Calculated properties

Cs$_5$InBr$_6$ [#12] was studied in r2SCAN+rVV10 shifted to the HSE06 gap, where its threshold energy for direct absorption of 1 per micrometer equals 4.54 eV, its theoretical E$_{onset}$ − E$_g$ equals 0.01 eV, its threshold energy for direct absorption of 10 per micrometer equals 4.64 eV, its linear absorption coefficient (direct transitions, 589 nm) equals 0.00 per μm and its η$_{max}$ of an ideal 0.5 μm thick solar cell (direct transitions only) equals 0.0 %.

Within r2SCAN+U shifted to the HSE06 gap, gadolinium orthoferrite perovskite is found to have a threshold energy for direct absorption of 1 per micrometer of 3.73 eV, a theoretical E$_{onset}$ − E$_g$ of 0.08 eV, a threshold energy for direct absorption of 10 per micrometer of 3.94 eV, a linear absorption coefficient (direct transitions, 589 nm) of 0.00 per μm and a η$_{max}$ of an ideal 0.5 μm thick solar cell (direct transitions only) of 0.5 %.

Within r2SCAN shifted to the HSE06 gap, NaTaTeO6 [P-31c] is found to have a threshold energy for direct absorption of 1 per micrometer of 4.78 eV, a theoretical E$_{onset}$ − E$_g$ of 0.56 eV, a threshold energy for direct absorption of 10 per micrometer of 5.37 eV, a linear absorption coefficient (direct transitions, 589 nm) of 0.00 per μm and a η$_{max}$ of an ideal 0.5 μm thick solar cell (direct transitions only) of 0.0 %.

18R-zinc sulfide was studied in r2SCAN shifted to the HSE06 gap, where its threshold energy for direct absorption of 1 per micrometer equals 3.43 eV, its theoretical E$_{onset}$ − E$_g$ equals 0.03 eV, its threshold energy for direct absorption of 10 per micrometer equals 4.63 eV, its linear absorption coefficient (direct transitions, 589 nm) equals 0.00 per μm and its η$_{max}$ of an ideal 0.5 μm thick solar cell (direct transitions only) equals 1.5 %.

CaYb$_2$O$_4$ [#62] was studied in r2SCAN shifted to the HSE06 gap, where its threshold energy for direct absorption of 1 per micrometer equals 4.76 eV, its theoretical E$_{onset}$ − E$_g$ equals 0.19 eV, its threshold energy for direct absorption of 10 per micrometer equals 4.87 eV, its linear absorption coefficient (direct transitions, 589 nm) equals 0.00 per μm and its η$_{max}$ of an ideal 0.5 μm thick solar cell (direct transitions only) equals 0.0 %.

CsHS$_3$ [#4] was studied in r2SCAN+rVV10 shifted to the HSE06 gap, where its threshold energy for direct absorption of 1 per micrometer equals 3.12 eV, its theoretical E$_{onset}$ − E$_g$ equals 0.31 eV, its threshold energy for direct absorption of 10 per micrometer equals 3.42 eV, its linear absorption coefficient (direct transitions, 589 nm) equals 0.00 per μm and its η$_{max}$ of an ideal 0.5 μm thick solar cell (direct transitions only) equals 2.9 %.

Rb$_2$HgZrCl$_6$ [#148] was studied in r2SCAN+rVV10 shifted to the HSE06 gap, where its threshold energy for direct absorption of 1 per micrometer equals 3.19 eV, its theoretical E$_{onset}$ − E$_g$ equals 0.13 eV, its threshold energy for direct absorption of 10 per micrometer equals 3.29 eV, its linear absorption coefficient (direct transitions, 589 nm) equals 0.00 per μm and its η$_{max}$ of an ideal 0.5 μm thick solar cell (direct transitions only) equals 2.6 %.

Rb$_4$CdCl$_6$ [#167] was studied in r2SCAN+rVV10 shifted to the HSE06 gap, where its threshold energy for direct absorption of 1 per micrometer equals 5.71 eV, its theoretical E$_{onset}$ − E$_g$ equals 0.25 eV, its threshold energy for direct absorption of 10 per micrometer equals 6.17 eV, its linear absorption coefficient (direct transitions, 589 nm) equals 0.00 per μm and its η$_{max}$ of an ideal 0.5 μm thick solar cell (direct transitions only) equals 0.0 %.

Within r2SCAN+rVV10 shifted to the HSE06 gap, K$_2$NaIrBr$_6$ [#148] is found to have a threshold energy for direct absorption of 1 per micrometer of 3.08 eV, a theoretical E$_{onset}$ − E$_g$ of 0.20 eV, a threshold energy for direct absorption of 10 per micrometer of 4.36 eV, a linear absorption coefficient (direct transitions, 589 nm) of 0.00 per μm and a η$_{max}$ of an ideal 0.5 μm thick solar cell (direct transitions only) of 3.8 %.

C$_7$H$_{11}$MnN$_5$O$_7$ [#2] was studied in r2SCAN+rVV10 shifted to the HSE06 gap, where its threshold energy for direct absorption of 1 per micrometer equals 3.94 eV, its theoretical E$_{onset}$ − E$_g$ equals 0.11 eV, its threshold energy for direct absorption of 10 per micrometer equals 5.42 eV, its linear absorption coefficient (direct transitions, 589 nm) equals 0.00 per μm and its η$_{max}$ of an ideal 0.5 μm thick solar cell (direct transitions only) equals 0.1 %.

C$_5$H$_5$N$_3$O$_4$ [#14] was studied in r2SCAN+rVV10 shifted to the HSE06 gap, where its threshold energy for direct absorption of 1 per micrometer equals 4.02 eV, its theoretical E$_{onset}$ − E$_g$ equals 0.05 eV, its threshold energy for direct absorption of 10 per micrometer equals 4.06 eV, its linear absorption coefficient (direct transitions, 589 nm) equals 0.00 per μm and its η$_{max}$ of an ideal 0.5 μm thick solar cell (direct transitions only) equals 0.0 %.

Within r2SCAN shifted to the HSE06 gap, BaCaSn2O6 [Pmc21] is found to have a threshold energy for direct absorption of 1 per micrometer of 3.80 eV, a theoretical E$_{onset}$ − E$_g$ of 0.47 eV, a threshold energy for direct absorption of 10 per micrometer of 4.32 eV, a linear absorption coefficient (direct transitions, 589 nm) of 0.00 per μm and a η$_{max}$ of an ideal 0.5 μm thick solar cell (direct transitions only) of 0.5 %.

RbGaO$_2$ [#61] was studied in r2SCAN shifted to the HSE06 gap, where its threshold energy for direct absorption of 1 per micrometer equals 5.00 eV, its theoretical E$_{onset}$ − E$_g$ equals 0.12 eV, its threshold energy for direct absorption of 10 per micrometer equals 5.55 eV, its linear absorption coefficient (direct transitions, 589 nm) equals 0.00 per μm and its η$_{max}$ of an ideal 0.5 μm thick solar cell (direct transitions only) equals 0.0 %.

Within r2SCAN+rVV10 shifted to the HSE06 gap, BaAg$_2$Br$_4$ [#122] is found to have a threshold energy for direct absorption of 1 per micrometer of 3.78 eV, a theoretical E$_{onset}$ − E$_g$ of 0.32 eV, a threshold energy for direct absorption of 10 per micrometer of 4.98 eV, a linear absorption coefficient (direct transitions, 589 nm) of 0.00 per μm and a η$_{max}$ of an ideal 0.5 μm thick solar cell (direct transitions only) of 0.4 %.

Within r2SCAN+rVV10 shifted to the HSE06 gap, Mg$_3$(PO$_4$)$_2$·22H$_2$O [#2] is found to have a threshold energy for direct absorption of 1 per micrometer of 7.71 eV, a theoretical E$_{onset}$ − E$_g$ of 0.89 eV, a threshold energy for direct absorption of 10 per micrometer of 8.45 eV, a linear absorption coefficient (direct transitions, 589 nm) of 0.00 per μm and a η$_{max}$ of an ideal 0.5 μm thick solar cell (direct transitions only) of 0.0 %.

Within r2SCAN+rVV10 shifted to the HSE06 gap, La(NO$_3$)$_3$ [#14] is found to have a threshold energy for direct absorption of 1 per micrometer of 5.53 eV, a theoretical E$_{onset}$ − E$_g$ of 0.22 eV, a threshold energy for direct absorption of 10 per micrometer of 6.47 eV, a linear absorption coefficient (direct transitions, 589 nm) of 0.00 per μm and a η$_{max}$ of an ideal 0.5 μm thick solar cell (direct transitions only) of 0.0 %.

NdPmAl$_2$O$_6$ [#44] was studied in r2SCAN shifted to the HSE06 gap (remark: 4f levels left out), where its threshold energy for direct absorption of 1 per micrometer equals 5.94 eV, its theoretical E$_{onset}$ − E$_g$ equals 0.65 eV, its threshold energy for direct absorption of 10 per micrometer equals 6.82 eV, its linear absorption coefficient (direct transitions, 589 nm) equals 0.00 per μm and its η$_{max}$ of an ideal 0.5 μm thick solar cell (direct transitions only) equals 0.0 %.

CaAlSiO4(OH) [P212121] was studied in r2SCAN shifted to the HSE06 gap, where its threshold energy for direct absorption of 1 per micrometer equals 7.77 eV, its theoretical E$_{onset}$ − E$_g$ equals 0.41 eV, its threshold energy for direct absorption of 10 per micrometer equals 8.65 eV, its linear absorption coefficient (direct transitions, 589 nm) equals 0.00 per μm and its η$_{max}$ of an ideal 0.5 μm thick solar cell (direct transitions only) equals 0.0 %.

NaPF6·H2O [Pnna] was studied in r2SCAN shifted to the HSE06 gap, where its threshold energy for direct absorption of 1 per micrometer equals 8.91 eV, its theoretical E$_{onset}$ − E$_g$ equals 0.23 eV, its threshold energy for direct absorption of 10 per micrometer equals 10.77 eV, its linear absorption coefficient (direct transitions, 589 nm) equals 0.00 per μm and its η$_{max}$ of an ideal 0.5 μm thick solar cell (direct transitions only) equals 0.0 %.

Within r2SCAN+U shifted to the HSE06 gap, iron phosphate [#20] is found to have a threshold energy for direct absorption of 1 per micrometer of 4.31 eV, a theoretical E$_{onset}$ − E$_g$ of 0.01 eV, a threshold energy for direct absorption of 10 per micrometer of 4.48 eV, a linear absorption coefficient (direct transitions, 589 nm) of 0.00 per μm and a η$_{max}$ of an ideal 0.5 μm thick solar cell (direct transitions only) of 0.0 %.

Within r2SCAN shifted to the HSE06 gap with spin–orbit coupling, Na2TlYCl6 [R-3] is found to have a threshold energy for direct absorption of 1 per micrometer of 5.12 eV, a theoretical E$_{onset}$ − E$_g$ of 0.00 eV, a threshold energy for direct absorption of 10 per micrometer of 5.23 eV, a linear absorption coefficient (direct transitions, 589 nm) of 0.00 per μm and a η$_{max}$ of an ideal 0.5 μm thick solar cell (direct transitions only) of 0.0 %.

Within r2SCAN+rVV10 shifted to the HSE06 gap, RbAgScBr5 [C2/c] is found to have a threshold energy for direct absorption of 1 per micrometer of 3.76 eV, a theoretical E$_{onset}$ − E$_g$ of 0.26 eV, a threshold energy for direct absorption of 10 per micrometer of 3.99 eV, a linear absorption coefficient (direct transitions, 589 nm) of 0.00 per μm and a η$_{max}$ of an ideal 0.5 μm thick solar cell (direct transitions only) of 0.6 %.

Within r2SCAN+rVV10 shifted to the HSE06 gap, C$_8$H$_6$O$_5$Pb [#14] is found to have a threshold energy for direct absorption of 1 per micrometer of 4.18 eV, a theoretical E$_{onset}$ − E$_g$ of 0.02 eV, a threshold energy for direct absorption of 10 per micrometer of 4.24 eV, a linear absorption coefficient (direct transitions, 589 nm) of 0.00 per μm and a η$_{max}$ of an ideal 0.5 μm thick solar cell (direct transitions only) of 0.0 %.

RbLaIn2Cl6 [R3] was studied in r2SCAN+rVV10 shifted to the HSE06 gap, where its threshold energy for direct absorption of 1 per micrometer equals 4.39 eV, its theoretical E$_{onset}$ − E$_g$ equals 0.16 eV, its threshold energy for direct absorption of 10 per micrometer equals 4.61 eV, its linear absorption coefficient (direct transitions, 589 nm) equals 0.00 per μm and its η$_{max}$ of an ideal 0.5 μm thick solar cell (direct transitions only) equals 0.0 %.